First-principles data

Formula  Space group  Case  Theory  Result
AuIrS2  C2/c  -  r2SCAN shifted to the HSE06 gap  refractive index at long wavelengths 3.43; electronic permittivity 11.8; refractive index at 589 nm 4.31; birefringence at long wavelengths 0.218; birefringence at 589 nm 0.751; onset of direct absorption at 1 per μm 1.60 eV
orthorhombic Al₆RuNi₅  Cmmm, orthorhombic  -  r²SCAN  states at the Fermi level 0.44 per eV per atom
La3Co2Ge3  Cmcm  -  r²SCAN  net moment 0.00 μB/atom
monoclinic CdSrLi₂Cl₆  C2/c, monoclinic  -  r2SCAN+rVV10  electron density of states mass 0.63 m_e; effective density of conduction states at 300 K 1.3e+19 per cm³; distance to the next conduction band 0.52 eV; hole mass 4.9 m_e; hole density of states mass 12 m_e; effective density of valence states at 300 K 1e+21 per cm³
monoclinic ScAc₂K₃S₆  C2/m, monoclinic  -  r2SCAN+rVV10  distance to the next valence band 0.00 eV
monoclinic In₂HgCu₂Se₄S  Cm, monoclinic  -  r²SCAN  energy of formation -0.51 eV/atom
hexagonal Zr₅Y  P-62m, hexagonal  -  r²SCAN  bulk modulus 83 GPa
tetragonal Mo₂Re₄NbTa  P-4m2, tetragonal  -  PET-OMat-S (machine-learned potential)  shear modulus (Hill average) 116.7 GPa; Young's modulus (Hill average) 306.3 GPa; elastic constant C11 428.1 GPa; elastic constant C12 194.8 GPa; elastic constant C13 193.6 GPa; elastic constant C33 428.5 GPa
tetragonal ordered Ba₀.₇₅Sr₀.₂₅B₆  P4/mmm, tetragonal  -  r²SCAN  states at the Fermi level 0.010 per eV per atom
alpha-copper(II) diphosphate (110) surface  C2/c, monoclinic  terminated by 3 O, with Cu beneath, from the bulk band edges  r²SCAN  surface electron affinity 5.20 eV
orthorhombic AuGe₂  Pnnm, orthorhombic  -  r²SCAN  unscreened plasma energy of free electrons 5.71 eV; least unscreened plasma energy over polarisations 3.82 eV; lowest plasmon 16.02 eV; sunlight absorbed by an opaque piece 38 %; daylight through a 10 nm film 13 %; width of hyperbolic range 0.00 eV
orthorhombic Ni₃RhSi₂ (110) surface  Pmc2₁, orthorhombic  d_slab = 9.6 Å  LDA  density of states within about 0.2 eV of the Fermi level 0.549 states/eV per atom